{"compound": "MgPo", "space_group": "P63mc", "method": "derived from AMSET without the carriers' screening of phonons (r²SCAN's bands fitted to HSE06's, with spin-orbit coupling), and from the phonons' Boltzmann equation (r²SCAN+rVV10)", "peak figure of merit with electrons at 900 K for the lattice scaled from 300 K": 0.28}